Computed values

According to DFT (PBEsol), orthorhombic NaTaO3 [Pnma] has a unit cell volume (Z = 4) of 235.7 Å³.
According to DFT (PBEsol), monoclinic SrPb3Zr4Se12 [Pm] has a unit cell volume (20 atoms) of 513.0 Å³.